First-principles data

Compound	Space group	Theory	Result
Bi(NO3)3	P21/c, No. 14	r2SCAN+rVV10	Pugh ratio (K/G) 2.36; longitudinal wave speed c_L 2.97 km s⁻¹; shear sound velocity 1.55 km s⁻¹; average speed of sound 1.73 km s⁻¹; Debye temperature (Θ_D) 220 K; minimum lattice thermal conductivity 0.62 W/m·K
Ti2AlC(0001)/NdScO3(100) interface	-	r2SCAN+rVV10	shortest interatomic distance across the interface 1.95 Å; interface dipole Δ 2.55 eV